Crystal & Space group & Theory & Remark & Result \\
\hline
monoclinic RbTiCl$_4$ & C2/c, no. 15 & r²SCAN+U+rVV10 shifted to the HSE06 gap & - & theoretical absorption edge offset above E$_g$ 0.30 eV; E$_{onset}$ (direct absorption, α = 10/μm) 4.89 eV; 589 nm absorption coefficient due to k-conserving transitions 0.00 per μm; ideal solar cell efficiency for a 0.5 μm thick absorber with direct absorption only 3.2 % \\
monoclinic CaYCuSe$_3$ & P2$_1$/m, no. 11 & r²SCAN shifted to the HSE06 gap & - & theoretical absorption edge offset above E$_g$ 0.84 eV; E$_{onset}$ (direct absorption, α = 10/μm) 3.27 eV; 589 nm absorption coefficient due to k-conserving transitions 0.35 per μm; ideal solar cell efficiency for a 0.5 μm thick absorber with direct absorption only 10.7 % \\
Na2PuGeSe4 & P2/m & r²SCAN+rVV10 shifted to the HSE06 gap & - & theoretical absorption edge offset above E$_g$ 0.11 eV; E$_{onset}$ (direct absorption, α = 10/μm) 0.90 eV; 589 nm absorption coefficient due to k-conserving transitions 7.0 per μm; ideal solar cell efficiency for a 0.5 μm thick absorber with direct absorption only 19.2 % \\
C8H16Au2N8Zn & C2/m & r²SCAN+rVV10 shifted to the HSE06 gap & - & theoretical absorption edge offset above E$_g$ 0.00 eV; E$_{onset}$ (direct absorption, α = 10/μm) 2.77 eV; 589 nm absorption coefficient due to k-conserving transitions 0.00 per μm; ideal solar cell efficiency for a 0.5 μm thick absorber with direct absorption only 8.7 % \\
Ag2WS4 & I-42m & r²SCAN+rVV10 shifted to the HSE06 gap & - & theoretical absorption edge offset above E$_g$ 0.39 eV; E$_{onset}$ (direct absorption, α = 10/μm) 2.55 eV; 589 nm absorption coefficient due to k-conserving transitions 0.00 per μm; ideal solar cell efficiency for a 0.5 μm thick absorber with direct absorption only 10.2 % \\
monoclinic CsMgPdCl$_6$ & C2, no. 5 & r²SCAN+rVV10 shifted to the HSE06 gap & - & theoretical absorption edge offset above E$_g$ 0.07 eV; E$_{onset}$ (direct absorption, α = 10/μm) 3.07 eV; 589 nm absorption coefficient due to k-conserving transitions 0.15 per μm; ideal solar cell efficiency for a 0.5 μm thick absorber with direct absorption only 7.8 % \\
monoclinic Ba$_2$Cu$_2$Se$_2$S & C2/m, no. 12 & r²SCAN+rVV10 shifted to the HSE06 gap & - & theoretical absorption edge offset above E$_g$ 0.18 eV; E$_{onset}$ (direct absorption, α = 10/μm) 2.80 eV; 589 nm absorption coefficient due to k-conserving transitions 0.33 per μm; ideal solar cell efficiency for a 0.5 μm thick absorber with direct absorption only 18.0 % \\
Cs2LiRuI6 & P-3m1 & r²SCAN+rVV10 shifted to the HSE06 gap & - & theoretical absorption edge offset above E$_g$ 0.12 eV; E$_{onset}$ (direct absorption, α = 10/μm) 2.73 eV; 589 nm absorption coefficient due to k-conserving transitions 0.073 per μm; ideal solar cell efficiency for a 0.5 μm thick absorber with direct absorption only 20.5 % \\
rhombohedral CrSn$_3$(PO$_4$)$_6$ & R3, no. 146 & r²SCAN shifted to the HSE06 gap & - & theoretical absorption edge offset above E$_g$ 0.03 eV; E$_{onset}$ (direct absorption, α = 10/μm) 1.82 eV; 589 nm absorption coefficient due to k-conserving transitions 23 per μm; ideal solar cell efficiency for a 0.5 μm thick absorber with direct absorption only 29.2 % \\
triclinic CdAuO$_2$ & P-1, no. 2 & r²SCAN shifted to the HSE06 gap & - & theoretical absorption edge offset above E$_g$ 0.63 eV; E$_{onset}$ (direct absorption, α = 10/μm) 3.32 eV; 589 nm absorption coefficient due to k-conserving transitions 0.00 per μm; ideal solar cell efficiency for a 0.5 μm thick absorber with direct absorption only 5.6 % \\
monoclinic Cs$_3$Sm$_2$HoTe$_6$ & C2/m, no. 12 & r²SCAN+rVV10 shifted to the HSE06 gap & 4f levels left out & theoretical absorption edge offset above E$_g$ 0.84 eV; E$_{onset}$ (direct absorption, α = 10/μm) 2.80 eV; 589 nm absorption coefficient due to k-conserving transitions 0.00 per μm; ideal solar cell efficiency for a 0.5 μm thick absorber with direct absorption only 5.7 % \\
Cs3TcN3 & C2/m & r²SCAN+rVV10 shifted to the HSE06 gap & - & theoretical absorption edge offset above E$_g$ 0.48 eV; E$_{onset}$ (direct absorption, α = 10/μm) 2.95 eV; 589 nm absorption coefficient due to k-conserving transitions 0.34 per μm; ideal solar cell efficiency for a 0.5 μm thick absorber with direct absorption only 14.2 % \\
KYGeS3 & P2_1/m & r²SCAN+rVV10 shifted to the HSE06 gap & - & theoretical absorption edge offset above E$_g$ 0.14 eV; E$_{onset}$ (direct absorption, α = 10/μm) 2.63 eV; 589 nm absorption coefficient due to k-conserving transitions 4.2 per μm; ideal solar cell efficiency for a 0.5 μm thick absorber with direct absorption only 22.6 % \\
monoclinic Ca$_2$Fe$_7$O$_{11}$ & C2/m, no. 12 & r²SCAN+U shifted to the HSE06 gap & - & theoretical absorption edge offset above E$_g$ 1.03 eV; E$_{onset}$ (direct absorption, α = 10/μm) 2.95 eV; 589 nm absorption coefficient due to k-conserving transitions 0.34 per μm; ideal solar cell efficiency for a 0.5 μm thick absorber with direct absorption only 7.0 % \\
Tl2US4 & Pbam & r²SCAN shifted to the HSE06 gap + spin-orbit coupling & - & theoretical absorption edge offset above E$_g$ 0.28 eV; E$_{onset}$ (direct absorption, α = 10/μm) 1.95 eV; 589 nm absorption coefficient due to k-conserving transitions 13 per μm; ideal solar cell efficiency for a 0.5 μm thick absorber with direct absorption only 25.2 % \\
Na2MgZrSe4 & P2/m & r²SCAN shifted to the HSE06 gap & - & theoretical absorption edge offset above E$_g$ 0.07 eV; E$_{onset}$ (direct absorption, α = 10/μm) 2.76 eV; 589 nm absorption coefficient due to k-conserving transitions 1.6 per μm; ideal solar cell efficiency for a 0.5 μm thick absorber with direct absorption only 27.9 % \\
Ba6As2PCl3 & C2/m & r²SCAN+rVV10 shifted to the HSE06 gap & - & theoretical absorption edge offset above E$_g$ 0.05 eV; E$_{onset}$ (direct absorption, α = 10/μm) 2.46 eV; 589 nm absorption coefficient due to k-conserving transitions 7.7 per μm; ideal solar cell efficiency for a 0.5 μm thick absorber with direct absorption only 26.5 % \\
tetragonal Cs$_2$RbAu$_3$ & P4/mmm, no. 123 & r²SCAN shifted to the HSE06 gap + spin-orbit coupling & - & theoretical absorption edge offset above E$_g$ 0.73 eV; E$_{onset}$ (direct absorption, α = 10/μm) 2.13 eV; 589 nm absorption coefficient due to k-conserving transitions 9.2 per μm; ideal solar cell efficiency for a 0.5 μm thick absorber with direct absorption only 13.7 % \\
C15H19NO & P-1 & r²SCAN+rVV10 shifted to the HSE06 gap & - & theoretical absorption edge offset above E$_g$ 0.19 eV; E$_{onset}$ (direct absorption, α = 10/μm) 3.55 eV; 589 nm absorption coefficient due to k-conserving transitions 0.00 per μm; ideal solar cell efficiency for a 0.5 μm thick absorber with direct absorption only 0.9 % \\
tetragonal AgGaGeSe$_4$ & I-4, no. 82 & r²SCAN+rVV10 shifted to the HSE06 gap & - & theoretical absorption edge offset above E$_g$ 0.03 eV; E$_{onset}$ (direct absorption, α = 10/μm) 2.74 eV; 589 nm absorption coefficient due to k-conserving transitions 0.00 per μm; ideal solar cell efficiency for a 0.5 μm thick absorber with direct absorption only 15.7 % \\
orthorhombic Hg$_3$S$_2$ & Fdd2, no. 43 & r²SCAN+rVV10 shifted to the HSE06 gap & - & theoretical absorption edge offset above E$_g$ 0.14 eV; E$_{onset}$ (direct absorption, α = 10/μm) 2.70 eV; 589 nm absorption coefficient due to k-conserving transitions 0.63 per μm; ideal solar cell efficiency for a 0.5 μm thick absorber with direct absorption only 18.2 % \\
KRuCl6 & R-3 & r²SCAN+rVV10 shifted to the HSE06 gap & - & theoretical absorption edge offset above E$_g$ 0.03 eV; E$_{onset}$ (direct absorption, α = 10/μm) 1.88 eV; 589 nm absorption coefficient due to k-conserving transitions 30 per μm; ideal solar cell efficiency for a 0.5 μm thick absorber with direct absorption only 25.8 % \\
orthorhombic BiMnO$_4$ & Cmcm, no. 63 & r²SCAN+U shifted to the HSE06 gap & - & theoretical absorption edge offset above E$_g$ 0.19 eV; 589 nm absorption coefficient due to k-conserving transitions 0.00 per μm; ideal solar cell efficiency for a 0.5 μm thick absorber with direct absorption only 11.6 % \\
C17H11MnN5S2 & C2/c & r²SCAN+rVV10 shifted to the HSE06 gap & - & theoretical absorption edge offset above E$_g$ 0.97 eV; E$_{onset}$ (direct absorption, α = 10/μm) 4.28 eV; 589 nm absorption coefficient due to k-conserving transitions 0.00 per μm; ideal solar cell efficiency for a 0.5 μm thick absorber with direct absorption only 1.5 % \\